HSE06 gives Ba3NiO4 (space group Pmmm) a position of the strongest Raman peak (HSE06) of 514 cm^-1, a HSE06 differential Raman cross section per unit volume of the most intense peak above 50 cm⁻¹ of 118.2 10⁻⁹ per cm and steradian, a HSE06 Raman efficiency summed over all non-longitudinal modes above 50 cm⁻¹ of 201.6 10⁻⁹ per cm and steradian, an area of the most intense Raman band as a percentage of the total spectral area (HSE06) of 59 % and a HSE06 maximum zone-center phonon frequency without the non-analytical term correction of 514 cm^-1.